Calculated properties

tetragonal Ga2ZnGeN4 in I-42m, temperature: 300, grain: 20
functional: DFT-PBEsol
c-axis lattice thermal conductivity at room temperature (BTE, PBEsol): 92.23 W m-1 K-1